Calculated properties

r²SCAN gives Bi2Pd9Nb (P4/mmm, #123) a colour parameter L* of 83, an a* value of 0.00, a yellowness (b*) of 5 and a C* of 5.